V3Re2Al (space group P4/mmm, tetragonal) by r2SCAN meta-GGA -> unit cell volume (6 atoms) 84.00 Å³
CaMo3(BO3)4 (space group C2, monoclinic) by r2SCAN+U -> unit-cell volume 438.0 Å³, number of formula units Z 2
Na2InRhCl6 (space group R3) by PET-OMat-S+D3(BJ) (machine-learned potential) -> volume of the conventional unit cell (hexagonal axes, 30 atoms) 736.1 Å³
TaSiSb (space group P4/nmm, tetragonal) by r2SCAN+SOC -> unit cell volume 109.2 Å³, number of formula units Z 2